Simulation summary

HSE06+D3 run on WMo2Te6 (space group No. 160) finished: calculated band gap = 1.0 eV